Sn2Al2S5 (Pna21) by r2SCAN meta-GGA => barrier height for polarisation switching, upper bound 142 meV/atom, potential-well depth of the polar phase (upper limit) 44.9 meV/atom, ideal polarisation reversal field (upper limit) 216 MV/cm, excess energy of the non-polar reference phase over the polar crystal 142 meV/atom
junction between InAs0.75P0.25 and In0.375Al0.625As on InAs0.625P0.375(001) by HSE06 + spin-orbit coupling => conduction-band edge of In0.375Al0.625As above that of InAs0.75P0.25 0.698 eV, valence-band edge of InAs0.75P0.25 above that of In0.375Al0.625As 0.0978 eV, calculated E_g(InAs0.75P0.25) 0.547 eV, calculated E_g(In0.375Al0.625As) 1.34 eV
PaGeMoO6 (P-31c) by r2SCAN+U => magnetic moment per atom 0.00 Bohr magnetons per atom
Tl2In2SnCl6 (C2/m) by r2SCAN+rVV10 shifted to the HSE06 gap => long-wavelength limit of the optical refractive index n_∞ 2.14, optical permittivity ε_opt 4.59, index of refraction at 589 nm 2.28, Δn (long-wavelength limit) 0.085, optical birefringence at 589 nm 0.133, direct absorption onset at α = 1 μm⁻¹ 3.08 eV
Mg5CaS6 (C2/m) by r2SCAN meta-GGA => formation energy from the elements -1.79 eV atom⁻¹
P212121 GeF2(011) on F-43m InSb(110) by r2SCAN+rVV10 with HSE06 band edges => valence-band edge of GeF2 above that of InSb -2.78 eV, conduction-band edge of GeF2 above that of InSb 2.28 eV
Al2ZnNaN3 (Pnc2) by r2SCAN meta-GGA => formation energy from the elements -0.96 eV atom⁻¹
Ca4SeS3 (P2/c) by r2SCAN meta-GGA => vibrational contribution to the free energy at 50 K 35 meV/atom, vibrational contribution to the free energy at 100 K 32 meV/atom, vibrational contribution to the free energy at 200 K 17 meV/atom, vibrational contribution to the free energy at 298 K -9 meV/atom, vibrational contribution to the free energy at 600 K -131 meV/atom, vibrational contribution to the free energy at 1000 K -351 meV/atom
LaZrNO2 (I212121) by r2SCAN+D3(BJ) => ω_max(Γ) of the simulation cell 823.1 cm⁻¹
Ga2Ru (Fddd), at 3 GPa by HSE06 hybrid DFT => volume 13.7 Å3/atom
Y3IrAl3Sn2 (P-62m) by r2SCAN meta-GGA => unscreened intraband plasma energy 3.01 eV, unscreened plasma energy (minimum over polarisation directions) 2.93 eV, position of the lowest plasmon resonance 14.58 eV, solar absorptance α_s (opaque) 53 %, T_lum (film thickness 10 nm) 23 %, width of the hyperbolic frequency range 0.00 eV
Ni3Sn-type InTi3 by r2SCAN+rVV10 => D(E) averaged from about 0.2 eV below to about 0.2 eV above E_F 0.862 states/eV per atom
CuAlTe2 (I-42d) by r2SCAN+rVV10 shifted to the HSE06 gap => long-wavelength limit of the optical refractive index n_∞ 2.84, optical permittivity ε_opt 8.04, index of refraction at 589 nm 3.18, Δn (long-wavelength limit) 0.011, optical birefringence at 589 nm 0.001, direct absorption onset at α = 1 μm⁻¹ 2.36 eV; vs experimental value: refractive index 3.3 (chalcopyrite)
NiSrAs (P-6m2) by r2SCAN meta-GGA => mean Bader effective charge Q_B of Sr 1.39 e, mean Bader effective charge Q_B of Ni -0.32 e, mean Bader effective charge Q_B of As -1.07 e
C23H38N2O (C2) by r2SCAN+rVV10 => hole eff. mass (7° from ab-plane normal) 13 m₀, m_h* (∥ b) 36 m₀
MoV2O8 (Cmm2), +2% biaxial strain in the (010) plane by DFT (PBEsol) => calculated E_gap 0.77 eV